First-principles data

r2SCAN predicts that Na3ZnB5O10 in P21/c has a D_calc of 2.72 g/cc. When it is measured, the density is 2.668 g/cm³ (calculated from X-ray cell, X-ray diffraction).